Q: What does PBEsol give for LiVF4 in No. 109?
A: The unit cell volume is 257.0 Å³ and the number of formula units Z is 4.

Task: estimate the r2SCAN+rVV10 result for Mg3CdSe4 in No. 215.
Answer: unit cell volume (8 atoms) 212.8 Å³

Q: What does PET-OMat-S (machine-learned potential) give for BaTiIr6Si4 in P6/mmm?
A: The unit cell volume (12 atoms) is 201.4 Å³ and the volume per atom is 16.79 Å³.

Q: What does r²SCAN give for RbLiCuAs in No. 11?
A: The unit cell volume is 204.3 Å³ and the number of formula units Z is 2.

Q: What does r²SCAN give for ZrPtCuSn in F-43m?
A: The unit cell volume (16 atoms) is 279.0 Å³.

Q: What does r²SCAN give for CsNa2TaS4 in No. 121?
A: The unit cell volume is 473.7 Å³, the number of atoms in the cell is 16 and the volume per atom is 29.61 Å³.

Q: What does PBE give for Ni in No. 194?
A: The unit cell volume (4 atoms) is 43.68 Å³.

Q: What does PBEsol give for MnV2Co6Ge3 in No. 71?
A: The unit cell volume (24 atoms) is 275.7 Å³.